DFT results

Task: estimate the r2SCAN result for Sc$_{3}$ZrPt$_{2}$ (Pmc2$_{1}$, orthorhombic) (remark: metallic, and in good metals electrons carry most of the heat).
Answer: ratio of bulk to shear moduli (K/G) 3.18, longitudinal acoustic velocity 4.23 km s⁻¹, transverse acoustic velocity 1.99 km s⁻¹, average speed of sound 2.24 km s⁻¹, θ$_{Debye}$ 244 K and κ$_{ph}$,min 0.61 W/mK

Task: estimate the r2SCAN result for LaAg$_{6}$Al$_{2}$ (P4/mmm, tetragonal) (remark: metallic, and in good metals electrons carry most of the heat).
Answer: ratio of bulk to shear moduli (K/G) 3.32, longitudinal acoustic velocity 3.93 km s⁻¹, transverse acoustic velocity 1.82 km s⁻¹, average speed of sound 2.05 km s⁻¹, θ$_{Debye}$ 226 K and κ$_{ph}$,min 0.58 W/mK

Task: estimate the r2SCAN result for Ba2Mo2N5 (C2/m) (remark: metallic, and in good metals electrons carry most of the heat).
Answer: ratio of bulk to shear moduli (K/G) 1.93, longitudinal acoustic velocity 5.21 km s⁻¹, transverse acoustic velocity 2.89 km s⁻¹, average speed of sound 3.22 km s⁻¹, θ$_{Debye}$ 374 K and κ$_{ph}$,min 0.93 W/mK

Q: What does r²SCAN+rVV10 give for Lu(OH)$_{2}$Cl (P2$_{1}$/m, monoclinic)?
A: The ratio of bulk to shear moduli (K/G) is 1.77, the longitudinal acoustic velocity is 4.35 km s⁻¹, the transverse acoustic velocity is 2.46 km s⁻¹, the average speed of sound is 2.74 km s⁻¹, the θ$_{Debye}$ is 364 K and the κ$_{ph}$,min is 1.0 W/mK.

Q: What does r2SCAN give for MgSb2O2(PO4)2 (P1)?
A: The ratio of bulk to shear moduli (K/G) is 1.99, the longitudinal acoustic velocity is 4.85 km s⁻¹, the transverse acoustic velocity is 2.66 km s⁻¹, the average speed of sound is 2.97 km s⁻¹, the θ$_{Debye}$ is 366 K and the κ$_{ph}$,min is 0.97 W/mK.

Task: estimate the r2SCAN result for Mn$_{6}$SiB$_{2}$ (Immm, orthorhombic) (remark: metallic, and in good metals electrons carry most of the heat).
Answer: ratio of bulk to shear moduli (K/G) 1.23, longitudinal acoustic velocity 6.74 km s⁻¹, transverse acoustic velocity 4.21 km s⁻¹, average speed of sound 4.64 km s⁻¹, θ$_{Debye}$ 632 K and κ$_{ph}$,min 1.8 W/mK

Q: What does r2SCAN give for Nd$_{2}$Ni$_{2}$Cd (P4/mbm, tetragonal) (remark: metallic, and in good metals electrons carry most of the heat)?
A: The ratio of bulk to shear moduli (K/G) is 2.58, the longitudinal acoustic velocity is 3.70 km s⁻¹, the transverse acoustic velocity is 1.87 km s⁻¹, the average speed of sound is 2.10 km s⁻¹, the θ$_{Debye}$ is 225 K and the κ$_{ph}$,min is 0.54 W/mK.

Q: What does r2SCAN give for BiRhTiO$_{6}$ (P312, trigonal) (remark: metallic, and in good metals electrons carry most of the heat)?
A: The ratio of bulk to shear moduli (K/G) is 1.47, the longitudinal acoustic velocity is 5.41 km s⁻¹, the transverse acoustic velocity is 3.23 km s⁻¹, the average speed of sound is 3.58 km s⁻¹, the θ$_{Debye}$ is 469 K and the κ$_{ph}$,min is 1.3 W/mK.

Q: What does r2SCAN give for Zr$_{6}$CoSb$_{2}$ (P-62m, hexagonal) (remark: metallic, and in good metals electrons carry most of the heat)?
A: The ratio of bulk to shear moduli (K/G) is 1.73, the longitudinal acoustic velocity is 5.41 km s⁻¹, the transverse acoustic velocity is 3.09 km s⁻¹, the average speed of sound is 3.44 km s⁻¹, the θ$_{Debye}$ is 369 K and the κ$_{ph}$,min is 0.84 W/mK.

Q: What does r2SCAN give for Ag$_{6}$ClF$_{7}$ (R3, rhombohedral)?
A: The ratio of bulk to shear moduli (K/G) is 6.08, the longitudinal acoustic velocity is 3.30 km s⁻¹, the transverse acoustic velocity is 1.21 km s⁻¹, the average speed of sound is 1.38 km s⁻¹, the θ$_{Debye}$ is 164 K and the κ$_{ph}$,min is 0.51 W/mK.

Task: estimate the r²SCAN+U result for MgMn$_{4}$Si$_{8}$O$_{22}$ (P1, triclinic).
Answer: ratio of bulk to shear moduli (K/G) 1.73, longitudinal acoustic velocity 6.40 km s⁻¹, transverse acoustic velocity 3.66 km s⁻¹, average speed of sound 4.06 km s⁻¹, θ$_{Debye}$ 529 K and κ$_{ph}$,min 1.5 W/mK

Q: What does r²SCAN+rVV10 give for C6H4AgN5 (P-1)?
A: The ratio of bulk to shear moduli (K/G) is 2.58, the longitudinal acoustic velocity is 3.54 km s⁻¹, the transverse acoustic velocity is 1.79 km s⁻¹, the average speed of sound is 2.01 km s⁻¹, the θ$_{Debye}$ is 275 K and the κ$_{ph}$,min is 0.84 W/mK.

Task: estimate the r2SCAN result for HfNbNi$_{6}$ (P-6m2, hexagonal) (remark: metallic, and in good metals electrons carry most of the heat).
Answer: ratio of bulk to shear moduli (K/G) 2.42, longitudinal acoustic velocity 5.64 km s⁻¹, transverse acoustic velocity 2.91 km s⁻¹, average speed of sound 3.26 km s⁻¹, θ$_{Debye}$ 421 K and κ$_{ph}$,min 1.2 W/mK

Task: estimate the r2SCAN result for BaRhCu (P-6m2) (remark: metallic, and in good metals electrons carry most of the heat).
Answer: ratio of bulk to shear moduli (K/G) 2.62, longitudinal acoustic velocity 3.68 km s⁻¹, transverse acoustic velocity 1.85 km s⁻¹, average speed of sound 2.08 km s⁻¹, θ$_{Debye}$ 215 K and κ$_{ph}$,min 0.50 W/mK

Q: What does r2SCAN give for GaCr$_{3}$HfSe$_{8}$ (R3m, rhombohedral)?
A: The ratio of bulk to shear moduli (K/G) is 1.79, the longitudinal acoustic velocity is 4.09 km s⁻¹, the transverse acoustic velocity is 2.32 km s⁻¹, the average speed of sound is 2.58 km s⁻¹, the θ$_{Debye}$ is 271 K and the κ$_{ph}$,min is 0.61 W/mK.

Task: estimate the r2SCAN result for MgTiPd$_{2}$Cu$_{2}$Al$_{2}$ (P-4m2, tetragonal) (remark: metallic, and in good metals electrons carry most of the heat).
Answer: ratio of bulk to shear moduli (K/G) 2.52, longitudinal acoustic velocity 5.51 km s⁻¹, transverse acoustic velocity 2.81 km s⁻¹, average speed of sound 3.15 km s⁻¹, θ$_{Debye}$ 385 K and κ$_{ph}$,min 1.0 W/mK

Task: estimate the r2SCAN result for Sr$_{2}$CoN$_{2}$ (I4/mmm, tetragonal).
Answer: ratio of bulk to shear moduli (K/G) 1.82, longitudinal acoustic velocity 5.29 km s⁻¹, transverse acoustic velocity 2.98 km s⁻¹, average speed of sound 3.32 km s⁻¹, θ$_{Debye}$ 373 K and κ$_{ph}$,min 0.89 W/mK

Q: What does r2SCAN give for TaV$_{5}$Mn$_{6}$ (Cmmm, orthorhombic) (remark: metallic, and in good metals electrons carry most of the heat)?
A: The ratio of bulk to shear moduli (K/G) is 1.23, the longitudinal acoustic velocity is 4.92 km s⁻¹, the transverse acoustic velocity is 3.07 km s⁻¹, the average speed of sound is 3.39 km s⁻¹, the θ$_{Debye}$ is 424 K and the κ$_{ph}$,min is 1.1 W/mK.

Task: estimate the r²SCAN+U result for LaBi$_{3}$Mn$_{8}$O$_{20}$ (Pm, monoclinic).
Answer: ratio of bulk to shear moduli (K/G) 2.05, longitudinal acoustic velocity 6.05 km s⁻¹, transverse acoustic velocity 3.29 km s⁻¹, average speed of sound 3.67 km s⁻¹, θ$_{Debye}$ 481 K and κ$_{ph}$,min 1.4 W/mK

Q: What does r2SCAN give for ZrNb4Mo5 (P4/mmm) (remark: metallic, and in good metals electrons carry most of the heat)?
A: The ratio of bulk to shear moduli (K/G) is 3.40, the longitudinal acoustic velocity is 5.57 km s⁻¹, the transverse acoustic velocity is 2.56 km s⁻¹, the average speed of sound is 2.89 km s⁻¹, the θ$_{Debye}$ is 334 K and the κ$_{ph}$,min is 0.90 W/mK.

Q: What does r²SCAN+U give for CrV$_{3}$O$_{9}$ (C2/c, monoclinic)?
A: The ratio of bulk to shear moduli (K/G) is 1.45, the longitudinal acoustic velocity is 5.34 km s⁻¹, the transverse acoustic velocity is 3.20 km s⁻¹, the average speed of sound is 3.54 km s⁻¹, the θ$_{Debye}$ is 428 K and the κ$_{ph}$,min is 1.1 W/mK.

Q: What does r2SCAN give for Hf7SiO16 (P1)?
A: The ratio of bulk to shear moduli (K/G) is 2.37, the longitudinal acoustic velocity is 5.34 km s⁻¹, the transverse acoustic velocity is 2.77 km s⁻¹, the average speed of sound is 3.10 km s⁻¹, the θ$_{Debye}$ is 413 K and the κ$_{ph}$,min is 1.2 W/mK.

Q: What does r2SCAN give for RbGeIO6 (P312)?
A: The ratio of bulk to shear moduli (K/G) is 2.00, the longitudinal acoustic velocity is 4.82 km s⁻¹, the transverse acoustic velocity is 2.64 km s⁻¹, the average speed of sound is 2.95 km s⁻¹, the θ$_{Debye}$ is 350 K and the κ$_{ph}$,min is 0.90 W/mK.

Q: What does r2SCAN give for Ti3WGa2 (P4/mmm) (remark: metallic, and in good metals electrons carry most of the heat)?
A: The ratio of bulk to shear moduli (K/G) is 2.37, the longitudinal acoustic velocity is 5.30 km s⁻¹, the transverse acoustic velocity is 2.76 km s⁻¹, the average speed of sound is 3.08 km s⁻¹, the θ$_{Debye}$ is 366 K and the κ$_{ph}$,min is 0.96 W/mK.

Q: What does r2SCAN give for TcP$_{3}$ (Pnma, orthorhombic)?
A: The ratio of bulk to shear moduli (K/G) is 1.28, the longitudinal acoustic velocity is 8.19 km s⁻¹, the transverse acoustic velocity is 5.07 km s⁻¹, the average speed of sound is 5.60 km s⁻¹, the θ$_{Debye}$ is 669 K and the κ$_{ph}$,min is 1.6 W/mK.

Task: estimate the r²SCAN+rVV10 result for Hf$_{2}$PS$_{2}$ (R-3m, rhombohedral) (remark: metallic, and in good metals electrons carry most of the heat).
Answer: ratio of bulk to shear moduli (K/G) 1.58, longitudinal acoustic velocity 3.66 km s⁻¹, transverse acoustic velocity 2.14 km s⁻¹, average speed of sound 2.37 km s⁻¹, θ$_{Debye}$ 259 K and κ$_{ph}$,min 0.59 W/mK

Task: estimate the r2SCAN result for MgPdAl (Imma) (remark: metallic, and in good metals electrons carry most of the heat).
Answer: ratio of bulk to shear moduli (K/G) 1.76, longitudinal acoustic velocity 6.03 km s⁻¹, transverse acoustic velocity 3.43 km s⁻¹, average speed of sound 3.81 km s⁻¹, θ$_{Debye}$ 446 K and κ$_{ph}$,min 1.1 W/mK

Task: estimate the r2SCAN result for La$_{3}$Pd$_{7}$Sb$_{4}$ (C2/m, monoclinic) (remark: metallic, and in good metals electrons carry most of the heat).
Answer: ratio of bulk to shear moduli (K/G) 3.05, longitudinal acoustic velocity 4.07 km s⁻¹, transverse acoustic velocity 1.94 km s⁻¹, average speed of sound 2.19 km s⁻¹, θ$_{Debye}$ 234 K and κ$_{ph}$,min 0.57 W/mK

Task: estimate the r2SCAN result for InO (indium(II) oxide) (I4/mmm, tetragonal).
Answer: ratio of bulk to shear moduli (K/G) 3.52, longitudinal acoustic velocity 4.72 km s⁻¹, transverse acoustic velocity 2.14 km s⁻¹, average speed of sound 2.42 km s⁻¹, θ$_{Debye}$ 273 K and κ$_{ph}$,min 0.72 W/mK

Task: estimate the r2SCAN result for MgTi5Ga3 (P63/mcm) (remark: metallic, and in good metals electrons carry most of the heat).
Answer: ratio of bulk to shear moduli (K/G) 1.55, longitudinal acoustic velocity 6.30 km s⁻¹, transverse acoustic velocity 3.71 km s⁻¹, average speed of sound 4.11 km s⁻¹, θ$_{Debye}$ 484 K and κ$_{ph}$,min 1.2 W/mK

Task: estimate the r²SCAN+rVV10 result for Y$_{4}$As$_{3}$ (R-3m, rhombohedral) (remark: metallic, and in good metals electrons carry most of the heat).
Answer: ratio of bulk to shear moduli (K/G) 1.71, longitudinal acoustic velocity 4.73 km s⁻¹, transverse acoustic velocity 2.72 km s⁻¹, average speed of sound 3.02 km s⁻¹, θ$_{Debye}$ 301 K and κ$_{ph}$,min 0.64 W/mK

Task: estimate the r²SCAN+rVV10 result for Ga$_{4}$GeSb$_{2}$Se (I-42m, tetragonal).
Answer: ratio of bulk to shear moduli (K/G) 1.67, longitudinal acoustic velocity 4.39 km s⁻¹, transverse acoustic velocity 2.53 km s⁻¹, average speed of sound 2.81 km s⁻¹, θ$_{Debye}$ 283 K and κ$_{ph}$,min 0.60 W/mK